DFT results

| Crystal | Symmetry | Functional | Result |
|---|---|---|---|
| Na3Fe2(PO4)3 | C2/c | r2SCAN+U | iron electric field gradient (V_zz) 1.55 ×10²¹ V/m²; iron electric field gradient (EFG) asymmetry parameter 0.65 |
| AgPtAsO6 | P-31c | r²SCAN | oxygen electric field gradient (V_zz) -13.4 ×10²¹ V/m²; oxygen electric field gradient (EFG) asymmetry parameter 0.24; magnitude of the O quadrupole coupling constant 8.32 MHz; O NQR frequency ν_NQR (highest line) 2.47 MHz |
| Sc4Ir2Zn | R-3m | r²SCAN | zinc electric field gradient (V_zz) -0.35 ×10²¹ V/m²; zinc electric field gradient (EFG) asymmetry parameter 0.00; magnitude of the Zn quadrupole coupling constant 1.03 MHz; Zn NQR frequency ν_NQR (highest line) 0.308 MHz |
| Rb2NaAlP2 | Ibam | r2SCAN+rVV10 | phosphorus electric field gradient (V_zz) -2.78 ×10²¹ V/m²; phosphorus electric field gradient (EFG) asymmetry parameter 0.12 |